Calculated properties

r²SCAN predicts that BaSc$_4$Si$_5$O$_{17}$ (space group P2$_1$/m, No. 11) has an electron density of states mass of 5.3 m_e, an effective density of conduction states at 300 K of 3.1e+20 per cm³, a distance to the next conduction band of 0.00 eV, a hole mass of 14 m_e, a hole density of states mass of 13 m_e and an effective density of valence states at 300 K of 1.2e+21 per cm³. r2SCAN+U gives CsCrF$_6$ (space group R$\bar{3}$m, No. 166) an electron density of states mass of 15 m_e, an effective density of conduction states at 300 K of 1.5e+21 per cm³, a distance to the next conduction band of its spin of 0.00 eV, a distance to the conduction bottom of the other spin of 0.87 eV, a hole mass of 16 m_e and a hole density of states mass of 14 m_e. r²SCAN predicts that Ba$_2$Ga$_3$Te$_6$O$_{16}$F$_5$ (space group P4/mbm, No. 127) has an electron density of states mass of 1.3 m_e, an effective density of conduction states at 300 K of 3.6e+19 per cm³, a distance to the next conduction band of 0.32 eV, a hole mass of 4.4 m_e, a hole density of states mass of 12 m_e and an effective density of valence states at 300 K of 1e+21 per cm³. r2SCAN+rVV10 gives KAlSiS$_4$ (space group I$\bar{4}$, No. 82) an electron density of states mass of 7.6 m_e, an effective density of conduction states at 300 K of 5.2e+20 per cm³, a distance to the next conduction band of 0.38 eV, a hole mass of 3.1 m_e, a hole density of states mass of 8.2 m_e and an effective density of valence states at 300 K of 5.9e+20 per cm³. r²SCAN predicts that K$_2$LiGaAs$_2$ (space group Cmce, No. 64) has an electron density of states mass of 0.18 m_e, an effective density of conduction states at 300 K of 1.9e+18 per cm³, a distance to the next conduction band of 0.14 eV, a hole mass of 0.76 m_e, a hole density of states mass of 1.4 m_e and an effective density of valence states at 300 K of 4.4e+19 per cm³. r²SCAN gives half-Heusler YAuSn an electron density of states mass of 1.4 m_e, an effective density of conduction states at 300 K of 4.1e+19 per cm³, a distance to the next conduction band of 2.06 eV, a hole mass of 0.35 m_e, a hole density of states mass of 1.2 m_e and an effective density of valence states at 300 K of 3.4e+19 per cm³. r2SCAN+U gives PbUNbO$_6$ (space group P$\bar{3}$1c, No. 163) an electron density of states mass of 9.2 m_e, an effective density of conduction states at 300 K of 7e+20 per cm³, a distance to the next conduction band of its spin of 0.00 eV, a distance to the conduction bottom of the other spin of 0.22 eV, a hole mass of 11 m_e and a hole density of states mass of 3.7 m_e. r2SCAN+rVV10 predicts that CaHAt (space group P4/nmm, No. 129) has an electron density of states mass of 0.79 m_e, an effective density of conduction states at 300 K of 1.8e+19 per cm³, a distance to the next conduction band of 0.00 eV, a hole mass of 0.67 m_e, a hole density of states mass of 1.0 m_e and an effective density of valence states at 300 K of 2.6e+19 per cm³. r2SCAN+rVV10 predicts that CuNpCl5 (space group C2/c) has an electron density of states mass of 6.5 m_e, an effective density of conduction states at 300 K of 4.1e+20 per cm³, a distance to the next conduction band of its spin of 0.00 eV, a distance to the conduction bottom of the other spin of 0.81 eV, a hole mass of 7.4 m_e and a hole density of states mass of 5.6 m_e. r²SCAN predicts that Ca6Si2NH (space group P21/c) has an electron density of states mass of 0.47 m_e, an effective density of conduction states at 300 K of 8.1e+18 per cm³, a distance to the next conduction band of 0.00 eV, a hole mass of 0.65 m_e, a hole density of states mass of 1.6 m_e and an effective density of valence states at 300 K of 5.1e+19 per cm³. r2SCAN+rVV10 gives Cs$_3$NaAg$_2$As$_2$ (space group Pm, No. 6) an electron density of states mass of 0.46 m_e, an effective density of conduction states at 300 K of 7.8e+18 per cm³, a distance to the next conduction band of 0.37 eV, a hole mass of 3.7 m_e, a hole density of states mass of 5.1 m_e and an effective density of valence states at 300 K of 2.9e+20 per cm³. r2SCAN+rVV10 gives MgAsSe$_3$ (space group R$\bar{3}$, No. 148) an electron density of states mass of 2.9 m_e, an effective density of conduction states at 300 K of 1.2e+20 per cm³, a distance to the next conduction band of 0.16 eV, a hole mass of 1.2 m_e, a hole density of states mass of 4.1 m_e and an effective density of valence states at 300 K of 2.1e+20 per cm³. r2SCAN+rVV10 predicts that C$_6$H$_8$B$_2$O$_4$ (space group P$\bar{1}$, No. 2) has an electron density of states mass of 1.4 m_e, an effective density of conduction states at 300 K of 4e+19 per cm³, a distance to the next conduction band of 1.68 eV, a hole mass of 1.7 m_e, a hole density of states mass of 3.2 m_e and an effective density of valence states at 300 K of 1.4e+20 per cm³. r2SCAN+rVV10 gives Li$_2$CeNdSe$_4$ (space group P2/m, No. 10) an electron density of states mass of 0.89 m_e, an effective density of conduction states at 300 K of 2.1e+19 per cm³, a distance to the next conduction band of its spin of 0.02 eV, a hole density of states mass of 28 m_e, an effective density of valence states at 300 K of 3.8e+21 per cm³ and a distance to the next valence band of its spin of 1.28 eV. r2SCAN+rVV10 gives Tl3ScU2Se6 (space group C2/m) an electron density of states mass of 3.2 m_e, an effective density of conduction states at 300 K of 1.4e+20 per cm³, a distance to the next conduction band of its spin of 0.00 eV, a hole mass of 13 m_e, a hole density of states mass of 9.6 m_e and an effective density of valence states at 300 K of 7.5e+20 per cm³. r2SCAN+rVV10 predicts that NaSbSe$_2$ (space group C2/c, No. 15) has an electron density of states mass of 1.5 m_e, an effective density of conduction states at 300 K of 4.7e+19 per cm³, a distance to the next conduction band of 0.00 eV, a hole mass of 0.29 m_e, a hole density of states mass of 0.33 m_e and an effective density of valence states at 300 K of 4.8e+18 per cm³. r²SCAN gives CeAgO(AsO$_4$) (space group C2/c, No. 15) an electron density of states mass of 47 m_e, an effective density of conduction states at 300 K of 8.1e+21 per cm³, a distance to the next conduction band of 0.00 eV, a hole mass of 7.3 m_e, a hole density of states mass of 11 m_e and an effective density of valence states at 300 K of 9e+20 per cm³. r2SCAN+rVV10 gives C13H12ClNO (space group P21) an electron density of states mass of 4.3 m_e, an effective density of conduction states at 300 K of 2.2e+20 per cm³, a distance to the next conduction band of 0.00 eV, a hole mass of 12 m_e, a hole density of states mass of 11 m_e and an effective density of valence states at 300 K of 9.3e+20 per cm³. r²SCAN gives SrCu(SeO$_4$)$_2$ (space group P$\bar{1}$, No. 2) an electron density of states mass of 22 m_e, an effective density of conduction states at 300 K of 2.6e+21 per cm³, a distance to the next conduction band of its spin of 1.64 eV, a hole mass of 22 m_e, a hole density of states mass of 13 m_e and an effective density of valence states at 300 K of 1.1e+21 per cm³. r2SCAN+U gives Na$_2$CoPdO$_4$ (space group P2/m, No. 10) an electron density of states mass of 0.74 m_e, an effective density of conduction states at 300 K of 1.6e+19 per cm³, a distance to the next conduction band of its spin of 1.02 eV, a distance to the conduction bottom of the other spin of 0.37 eV, a hole mass of 2.2 m_e and a hole density of states mass of 2.2 m_e. r²SCAN predicts that Li$_3$CuS$_2$ (space group Ibam, No. 72) has an electron density of states mass of 0.51 m_e, an effective density of conduction states at 300 K of 9.1e+18 per cm³, a distance to the next conduction band of 0.63 eV, a hole mass of 1.0 m_e, a hole density of states mass of 1.1 m_e and an effective density of valence states at 300 K of 3e+19 per cm³. r2SCAN+rVV10 gives Rb4CuAgAs2 (space group C2/m) an electron density of states mass of 0.60 m_e, an effective density of conduction states at 300 K of 1.2e+19 per cm³, a distance to the next conduction band of 0.03 eV, a hole mass of 3.8 m_e, a hole density of states mass of 3.8 m_e and an effective density of valence states at 300 K of 1.8e+20 per cm³. r2SCAN+rVV10 predicts that Ba2AlPuS5 (space group Cmc2_1) has an electron density of states mass of 9.2 m_e, an effective density of conduction states at 300 K of 7e+20 per cm³, a distance to the next conduction band of its spin of 0.00 eV, a distance to the conduction bottom of the other spin of 0.39 eV, a hole mass of 6.6 m_e and a hole density of states mass of 5.1 m_e. r2SCAN+U gives NiFe$_5$(PO$_4$)$_6$ (space group P1, No. 1) an electron density of states mass of 14 m_e, an effective density of conduction states at 300 K of 1.3e+21 per cm³, a distance to the next conduction band of its spin of 1.54 eV, a hole mass of 15 m_e, a hole density of states mass of 12 m_e and an effective density of valence states at 300 K of 1.1e+21 per cm³. r²SCAN gives Sr$_2$BiRhO$_6$ (space group C2/m, No. 12) an electron density of states mass of 2.2 m_e, an effective density of conduction states at 300 K of 8.4e+19 per cm³, a distance to the next conduction band of 2.01 eV, a hole mass of 2.0 m_e, a hole density of states mass of 2.1 m_e and an effective density of valence states at 300 K of 7.8e+19 per cm³. r2SCAN+rVV10 gives ZrTe$_6$Cl$_6$ (space group Pbcm, No. 57) an electron density of states mass of 5.1 m_e, an effective density of conduction states at 300 K of 2.9e+20 per cm³, a distance to the next conduction band of 0.00 eV, a hole mass of 2.2 m_e, a hole density of states mass of 4.2 m_e and an effective density of valence states at 300 K of 2.2e+20 per cm³. r²SCAN predicts that Li2Sr3Zn2P4 (space group P-3m1) has an electron density of states mass of 0.36 m_e, an effective density of conduction states at 300 K of 5.4e+18 per cm³, a distance to the next conduction band of 0.87 eV, a hole mass of 0.48 m_e, a hole density of states mass of 0.79 m_e and an effective density of valence states at 300 K of 1.8e+19 per cm³. r2SCAN+rVV10 predicts that Cs2PoI4 (space group I4/mmm) has an electron density of states mass of 2.5 m_e, an effective density of conduction states at 300 K of 1e+20 per cm³, a distance to the next conduction band of 0.73 eV, a hole mass of 6.1 m_e, a hole density of states mass of 8.5 m_e and an effective density of valence states at 300 K of 6.3e+20 per cm³. r²SCAN gives GaCr$_3$HfSe$_8$ (space group R3m, No. 160) an electron density of states mass of 0.31 m_e, an effective density of conduction states at 300 K of 4.4e+18 per cm³, a distance to the next conduction band of its spin of 0.67 eV, a hole mass of 2.1 m_e, a hole density of states mass of 3.6 m_e and an effective density of valence states at 300 K of 1.7e+20 per cm³. r2SCAN+U predicts that TaMoO$_4$ (space group Cmmm, No. 65) has an electron density of states mass of 1.1 m_e, an effective density of conduction states at 300 K of 3.1e+19 per cm³, a distance to the next conduction band of its spin of 0.92 eV, a hole mass of 2.2 m_e, a hole density of states mass of 3.9 m_e and an effective density of valence states at 300 K of 2e+20 per cm³. r²SCAN predicts that CaVF$_7$ (space group P2$_1$/m, No. 11) has an electron density of states mass of 12 m_e, an effective density of conduction states at 300 K of 1e+21 per cm³, a distance to the next conduction band of 0.00 eV, a hole mass of 9.8 m_e, a hole density of states mass of 10 m_e and an effective density of valence states at 300 K of 7.9e+20 per cm³. r2SCAN+rVV10 gives KSbBr$_6$ (space group P4$_2$/m, No. 84) an electron density of states mass of 0.80 m_e, an effective density of conduction states at 300 K of 1.8e+19 per cm³, a distance to the next conduction band of 0.23 eV, a hole mass of 3.6 m_e, a hole density of states mass of 4.2 m_e and an effective density of valence states at 300 K of 2.2e+20 per cm³.